crystal; symmetry; case; method; remark; result
monoclinic BiSbTe3; P2_1/m; p-type transport; r2SCAN+SOC; The undoped crystal's own electrons and holes change the coefficient by 10 μV/K or more up to 10¹⁸ per cm³ at 300 K, up to 10²⁰ at 600 K and up to 10²⁰ at 900 K, and the second set's often at heavier doping and lower temperature too. Those values, of which some even have their sign reversed, hang on the gap, and on giving electrons and holes the same relaxation time. r2SCAN usually makes a gap too narrow. HSE06 gives these bands a gap of 0.33 eV; "S (900 K, doping 1e+18 cm⁻³) -20 uV/K; S (900 K, doping 1e+19 cm⁻³) -3 uV/K; S (900 K, doping 1e+20 cm⁻³) 145 uV/K; S (900 K, doping 1e+21 cm⁻³) 129 uV/K"
tetragonal Na2CdSnS4; I-4; p-type transport; r2SCAN+SOC; -; "S (900 K, doping 1e+18 cm⁻³) 725 uV/K; S (900 K, doping 1e+19 cm⁻³) 527 uV/K; S (900 K, doping 1e+20 cm⁻³) 333 uV/K; S (900 K, doping 1e+21 cm⁻³) 160 uV/K"
alpha-barium metaborate; -; electron carriers; HSE06+SOC; -; "S (900 K, doping 1e+18 cm⁻³) -570 uV/K; S (900 K, doping 1e+19 cm⁻³) -373 uV/K; S (900 K, doping 1e+20 cm⁻³) -184 uV/K"
hexagonal BaSnGe3O9; P-6c2; electron carriers; r2SCAN+SOC; -; "S (900 K, doping 1e+18 cm⁻³) -516 uV/K; S (900 K, doping 1e+19 cm⁻³) -320 uV/K; S (900 K, doping 1e+20 cm⁻³) -143 uV/K"
monoclinic digallium trisulfide (Ga2S3); Cm; electron carriers; HSE06+SOC; -; "S (900 K, doping 1e+18 cm⁻³) -606 uV/K; S (900 K, doping 1e+19 cm⁻³) -411 uV/K; S (900 K, doping 1e+20 cm⁻³) -235 uV/K; S (900 K, doping 1e+21 cm⁻³) -99 uV/K"
LiNbO3-type ZnGeO3; R3c; electrons; HSE06+SOC; -; "S (900 K, doping 1e+18 cm⁻³) -469 uV/K; S (900 K, doping 1e+19 cm⁻³) -275 uV/K; S (900 K, doping 1e+20 cm⁻³) -108 uV/K"
Hf2ZrNiPd3As4; Pm; holes; HSE06+SOC; -; "S (900 K, doping 1e+18 cm⁻³) -4 uV/K; S (900 K, doping 1e+19 cm⁻³) -4 uV/K; S (900 K, doping 1e+20 cm⁻³) 2 uV/K; S (900 K, doping 1e+21 cm⁻³) 32 uV/K"
monoclinic SrTiGeO5; P2_1/c; electron carriers; HSE06+SOC; -; "S (900 K, doping 1e+18 cm⁻³) -746 uV/K; S (900 K, doping 1e+19 cm⁻³) -548 uV/K; S (900 K, doping 1e+20 cm⁻³) -353 uV/K; S (900 K, doping 1e+21 cm⁻³) -177 uV/K"